CFe2Zn [R3m] | r2SCAN meta-GGA | partial DOS of Fe 3d states at EF per eV and Fe atom: 0.44 | partial DOS of Zn 3d states at EF per eV and Zn atom: 0.006 | partial DOS of C 2p states at EF per eV and C atom: 0.081
Br4I3Na8 [C2/m] | r²SCAN+rVV10 | partial DOS of I 5p states at EF per eV and I atom: 0.024 | partial DOS of Br 4p states at EF per eV and Br atom: 0.012